First-principles data

PdF3 (P321) by DFT-r2SCAN → unit cell volume (Z = 3) 170.8 Å³
Ti6NbN7 (R-3m) by PET-OMat-S (machine-learned potential) → unit-cell volume (hexagonal axes) 412.3 Å³, number of atoms in the cell 42, volume per atom 9.816 Å³
Ru2Ge3 (P-4c2) by rVV10 → volume of the unit cell (20 atoms) 322.6 Å³, volume per atom 16.13 Å³
La2YCu3O6 (C2/m) by DFT-r2SCAN → cell volume V 410.9 Å³, number of formula units Z 2, volume per atom 17.12 Å³
GeSi3 (Cmcm) by SCAN+rVV10 → unit cell volume 327.0 Å³, number of formula units Z 4, volume per atom 20.44 Å³
La10ZnAgPb6 (P-31m) by vdW-DF3-opt1 → unit cell volume (Z = 1) 559.5 Å³, volume per atom 31.08 Å³
Sr2CrOsO6 (R-3) by DFT-r2SCAN → unit cell volume (hexagonal axes, 30 atoms) 355.8 Å³
TiSi3C4 (Cm) by PET-OMAD-S (machine-learned potential) → unit cell volume 162.4 Å³, number of formula units Z 2
W3Mo3Ga2 (P4mm) by DFT-r2SCAN → unit cell volume 123.9 Å³, number of formula units Z 1
Ca8Pd7ThF48 (R-3) by DFT-r2SCAN → conventional cell volume (hexagonal axes, 192 atoms) 2824 Å³
RbFePdF6 (Pnma) by r2SCAN+U → volume of the conventional unit cell 560.5 Å³, number of formula units Z 4
Mg3LiCu2 (P4/mmm) by WC → volume of the conventional unit cell 99.53 Å³, number of atoms in the cell 6
H4NI (P4/nmm) by SCAN+rVV10 → cell volume V (12 atoms) 157.3 Å³
Na2KPS4 (I-42m) by DFT (LDA) → cell volume V 370.6 Å³, number of formula units Z 2
Sr2WO5 (Pnma) by DFT-PBEsol → conventional cell volume (Z = 4) 432.1 Å³
MnFe2 (Fmmm) by PET-OMat-S (machine-learned potential) → cell volume V (Z = 4) 134.8 Å³
HfNbGeO6 (Imm2) by MACE-MPA-0 (machine-learned potential) → volume of the unit cell 190.2 Å³, number of formula units Z 2
ScOI (C2/m) by r2SCAN+rVV10 → unit cell volume (Z = 8) 535.7 Å³
Cs2(HF2)Br (C2/m) by r2SCAN+rVV10 → cell volume V (Z = 2) 287.8 Å³
LiPt2Ga (Fm-3m) by DFT-PBE → volume of the conventional unit cell (16 atoms) 222.4 Å³, volume per atom 13.90 Å³
Mg2HfRu2 (I4/mmm) by DFT-r2SCAN → unit cell volume 168.8 Å³, number of formula units Z 2
Mo2NiGa (F-43m) by HSEsol → unit cell volume (16 atoms) 220.3 Å³
ZrMo2O8 (P-3m1) by PET-OMAD-S+D3(BJ) (machine-learned potential) → cell volume 173.4 Å³, number of atoms in the cell 11, volume per atom 15.77 Å³
LaYCd6 (P4/mmm) by DFT-PBEsol → volume of the unit cell (Z = 1) 183.7 Å³, volume per atom 22.97 Å³
WP2 (Cmc2_1) by DFT-r2SCAN → cell volume 177.4 Å³, number of formula units Z 4, volume per atom 14.78 Å³
CaYO2Cl (C2/m) by DFT-HSE06 → conventional cell volume 379.6 Å³, number of atoms in the cell 20
Ba2TlReO6 (Fm-3m) by SevenNet-0 (machine-learned potential) → cell volume 703.3 Å³, number of atoms in the cell 40
L12 Pd3Sn (Pm-3m) by DFT-PBEsol → conventional cell volume 62.78 Å³, number of atoms in the cell 4
MnZnS2 (Cm) by MACE-MPA-0 (machine-learned potential) → volume of the conventional unit cell 168.0 Å³, number of formula units Z 2, volume per atom 21.00 Å³
InAlP2 (P-4m2) by GFN1-xTB (tight binding) → unit cell volume 95.00 Å³, number of formula units Z 1, volume per atom 23.75 Å³
Zr2Ti3VC6 (P4/mmm) by DFT-r2SCAN → conventional cell volume 132.2 Å³, number of formula units Z 1, volume per atom 11.02 Å³
PbMg(CO3)2 (R-3) by DFT-r2SCAN → unit cell volume (hexagonal axes, Z = 3) 348.9 Å³